Formula; Symmetry; Method; Result
orthorhombic RbCuPuTe₃; Cmcm; r²SCAN+rVV10; "VBM-referenced center of mass of the occupied Pu 5f partial DOS -1.32 eV; number of electrons in occupied 5s states per Te atom 1.7; VBM-referenced center of mass of the occupied Te 5s partial DOS -10.48 eV; number of electrons in occupied 5p states per Te atom 4.5; VBM-referenced center of mass of the occupied Te 5p partial DOS -2.04 eV"
orthorhombic KGaCl₄; Pnna; r²SCAN+rVV10; VBM-referenced center of mass of the occupied Cl 3p partial DOS -1.16 eV
K3Ca2PaSe6; C2/m; r²SCAN+rVV10; VBM-referenced center of mass of the occupied Se 4p partial DOS -1.01 eV
orthorhombic Cs₂CuNbSe₄; Fddd; r²SCAN+rVV10; VBM-referenced center of mass of the occupied Se 4p partial DOS -2.15 eV
Rb3USe4; P2/c; r²SCAN+rVV10; VBM-referenced center of mass of the occupied Se 4p partial DOS -1.26 eV
orthorhombic Ba₂GaSbS₅; Pnma; r²SCAN+rVV10; "VBM-referenced center of mass of the occupied Sb 5s partial DOS -7.70 eV; number of electrons in occupied 5p states per Sb atom 2.4; number of electrons in occupied 3p states per S atom 4.9; VBM-referenced center of mass of the occupied S 3p partial DOS -1.79 eV"
rhombohedral ordered K₀.₅Na₀.₅SnI₃; R3; r²SCAN+rVV10; VBM-referenced center of mass of the occupied I 5p partial DOS -2.51 eV
monoclinic K₃Ca₂UTe₆; C2/m; r²SCAN+rVV10; "VBM-referenced center of mass of the occupied Te 5s partial DOS -9.51 eV; number of electrons in occupied 5p states per Te atom 4.9; VBM-referenced center of mass of the occupied Te 5p partial DOS -1.06 eV"
monoclinic PbCdSn₂Br₈; P2/m; r²SCAN+rVV10; "VBM-referenced center of mass of the occupied Sn 5s partial DOS -5.04 eV; number of electrons in occupied 5p states per Sn atom 1.4; number of electrons in occupied 4p states per Br atom 5.4; VBM-referenced center of mass of the occupied Br 4p partial DOS -2.36 eV"
orthorhombic KCe₂AgSe₄; Cmcm; r²SCAN+rVV10; "VBM-referenced center of mass of the occupied Ce 4f partial DOS -0.23 eV; number of electrons in occupied 4p states per Se atom 4.7; VBM-referenced center of mass of the occupied Se 4p partial DOS -2.77 eV"